Computed values

* MgNi7As2 (I4/mmm, No. 139): r²SCAN bare plasma frequency ωpl 3.64 eV, r.m.s. Fermi speed 4.07 ×10⁵ m/s, product of resistivity and mean free path 16.6 ×10⁻¹⁶ Ω m², minimum plasma frequency 3.55 eV, largest principal value of ωp 3.81 eV, ρλ product along the best axis 15.6 ×10⁻¹⁶ Ω m²
* AgSb2 (P-3m1, No. 164): r2SCAN+rVV10 bare plasma frequency ωpl 7.41 eV, r.m.s. Fermi speed 12.2 ×10⁵ m/s, product of resistivity and mean free path 11.4 ×10⁻¹⁶ Ω m², minimum plasma frequency 6.99 eV, largest principal value of ωp 7.61 eV, ρλ product along the best axis 10.8 ×10⁻¹⁶ Ω m²
* Ca3MgAg (P21/m): r²SCAN bare plasma frequency ωpl 3.55 eV, r.m.s. Fermi speed 4.57 ×10⁵ m/s, product of resistivity and mean free path 19.2 ×10⁻¹⁶ Ω m², minimum plasma frequency 2.90 eV, largest principal value of ωp 4.27 eV, ρλ product along the best axis 14.0 ×10⁻¹⁶ Ω m²
* TiNb2Zn (P4mm, No. 99): r²SCAN bare plasma frequency ωpl 3.86 eV, r.m.s. Fermi speed 3.54 ×10⁵ m/s, product of resistivity and mean free path 12.7 ×10⁻¹⁶ Ω m², minimum plasma frequency 3.05 eV, largest principal value of ωp 4.21 eV, ρλ product along the best axis 10.4 ×10⁻¹⁶ Ω m²